Calculated properties

Pb in Fm-3m, at 4 GPa
functional: DFT-PBEsol
mean linear thermal expansion coefficient at 300 K: 16.04 10⁻⁶/K
mean Grüneisen parameter at 300 K: 2.120
heat capacity at constant pressure at 300 K: 25.87 J/(mol K)
entropy at 298.15 K: 58.68 J/(mol K)
lab value: Pb (Fm-3m) at ambient pressure: heat capacity 26.9 J/(mol K) (at STP); Pb (cubic, Fm-3m) at ambient pressure: standard entropy 64.81 J/(mol K) (298 K); Pb (fcc, Fm-3m) at ambient pressure: linear thermal expansion coefficient 29.5 10⁻⁶/K (294 K), Grüneisen parameter 2.73

B2HoTc in Pnma
functional: a learned potential, quasi-harmonic to first order, at constant pressure, on a structure that the potential relaxed and DFT didn't
heat capacity at constant pressure at 300 K by a learned potential: 77.6 J/(mol K)

AuScSi in P-6m2, element: Au
functional: r²SCAN, harmonic
ratio of the lowest phonon gap's upper edge to its lower (1 if there is no gap) by r2SCAN: 1.13
zero-point energy by r2SCAN: 36.0 meV per atom
vibrational entropy at 298 K by r2SCAN: 94.5 J/(mol K)
mean frequency of Au's vibrations by r2SCAN: 97 cm⁻¹
mean force constant of Au by r2SCAN: 132 N/m
root-mean-square displacement of Au along one axis at 0 K by r2SCAN: 0.0316 Å

hexagonal MoP
functional: DFT-PBEsol
mean linear thermal expansion coefficient at 300 K: 5.172 10⁻⁶/K
thermal expansion coefficient across the c axis at 300 K: 5.327 10⁻⁶/K
thermal expansion coefficient along the c axis at 300 K: 4.863 10⁻⁶/K
mean Grüneisen parameter at 300 K: 1.454
heat capacity at constant pressure at 300 K: 42.74 J/(mol K)
entropy at 298.15 K: 41.00 J/(mol K)

Ti2CoNi in Fm-3m, double counting: fixed, kelvin: 600
functional: PBEsol+DMFT at 600 K with a fixed double counting
magnetic ions' share of the states at the poorer edge of the gap by DMFT, taken as 0 if there is no gap or a wide band sets it: 0.0 %
electronic heat capacity coefficient by DMFT: 15.2 mJ/(mol K²)

AuBe55 in P-6, element: Au
functional: r²SCAN, harmonic, at constant volume
harmonic heat capacity at 298 K by r2SCAN: 879 J/(mol K)

Cu2Li3O6Sb in C2/c
functional: harmonic phonons (r²SCAN, with PBEsol's Born charges)
ratio of the lowest phonon gap's upper edge to its lower (1 if there is no gap) by r2SCAN: 1
zero-point energy by r2SCAN: 65.6 meV per atom
vibrational entropy at 298 K by r2SCAN: 221 J/(mol K)
harmonic heat capacity at 298 K by r2SCAN: 232 J/(mol K)

BBe2ClO5 in C2
functional: PBEsol, harmonic
ratio of the lowest phonon gap's upper edge to its lower (1 if there is no gap) by PBEsol: 1.06
zero-point energy by PBEsol: 105.0 meV per atom
vibrational entropy at 298 K by PBEsol: 126.9 J/(mol K)

BaBeO6Si2 in P21
functional: PBEsol, harmonic, at constant volume
harmonic heat capacity at 298 K by PBEsol: 160 J/(mol K)

Al8Os3Ru in Immm
functional: PET-OMAD-S (machine-learned potential)
mean linear thermal expansion coefficient at 300 K: 8.117 10⁻⁶/K
mean Grüneisen parameter at 300 K: 1.686
heat capacity at constant pressure at 300 K: 263.0 J/(mol K)
entropy at 298.15 K: 281.4 J/(mol K)

antiperovskite CInSc3
functional: DFT-PBEsol
mean linear thermal expansion coefficient at 300 K: 7.973 10⁻⁶/K
mean Grüneisen parameter at 300 K: 1.272
heat capacity at constant pressure at 300 K: 110.25 J/(mol K)
entropy at 298.15 K: 130.95 J/(mol K)

Li5Sn in P6/mmm
functional: r²SCAN, harmonic
ratio of the lowest phonon gap's upper edge to its lower (1 if there is no gap) by r2SCAN: 1
zero-point energy by r2SCAN: 44.4 meV per atom
vibrational entropy at 298 K by r2SCAN: 157.8 J/(mol K)